formula & space group & system & functional & remark & result \\
\hline
Ruddlesden-Popper rubidium tetrachlorocadmate & - & lithium-for-cadmium substitution (Li$_\text{Cd}$) & r2SCAN+rVV10 with HSE06 band edges & further charges may be stable & emission linewidth at 300 K for electron capture by the 0 charge state 0.75 eV \\
orthorhombic NaV$_{3}$P$_{3}$O$_{12}$(100) & Ima2 & terminated by half a layer of O, with half a layer of NaPO$_{2}$, half a layer of O and VO$_{2}$ beneath & r²SCAN & - & scalar surface stress ½ Tr f (positive if tensile) 0.6 N/m \\